Calculated properties

monoclinic Pt$_{2}$O$_{3}$F$_{2}$ (C2/c) was studied in r²SCAN, where its formation energy equals -0.8 eV/atom.
Within GGA-PBE, trigonal SbAuPdSn (P3m1) is found to have a formation energy of -0.2 eV/atom.
Nb2MoCN2 (P3m1) was studied in GGA-PBEsol, where its formation energy equals -0.9 eV/atom.
Within r²SCAN, Sr4NiAu (P21/m) is found to have a formation energy of -0.3 eV/atom.
cubic CsRb$_{3}$Cl$_{4}$ (Im-3m) was studied in r2SCAN+rVV10, where its formation energy equals -2.3 eV/atom.
tetragonal RhPtAl$_{2}$ (P4/mmm) was studied in r²SCAN, where its formation energy equals -1.1 eV/atom.
Within r2SCAN+rVV10, hexagonal PbNbSe$_{2}$ (P6$_{3}$/mmc) is found to have a formation energy of -0.8 eV/atom.
Heusler Ni2MnSb (Fm-3m) was studied in GGA-PBE, where its formation energy equals -0.1 eV/atom.
tetragonal CaZn$_{2}$O$_{3}$ (I4/mmm) was studied in GGA-PBEsol, where its formation energy equals -1.9 eV/atom.
Within r²SCAN, orthorhombic LaSn$_{2}$ (Cmmm) is found to have a formation energy of -0.7 eV/atom.
LaRu4Ir4Ga8 (I4/mmm) was studied in r²SCAN, where its formation energy equals -0.5 eV/atom.
Within r²SCAN, cubic TaW$_{2}$Nb (F-43m) is found to have a formation energy of -0.1 eV/atom.
In the lab, NaCl (phase not stated) shows a formation enthalpy of -411 kJ/mol (standard enthalpy). Within r²SCAN, NaCl (P63/mmc) is found to have a formation energy of -2.0 eV/atom.
Within GGA-PBE, tetragonal Y$_{2}$RhPt$_{5}$ (P4/mmm) is found to have a formation energy of -0.9 eV/atom.
Within DFT-LDA, cubic Li$_{2}$AuGe (F-43m) is found to have a formation energy of -0.6 eV/atom.
monoclinic LaScO$_{3}$ (C2/m) was studied in GGA-PBEsol, where its formation energy equals -3.6 eV/atom.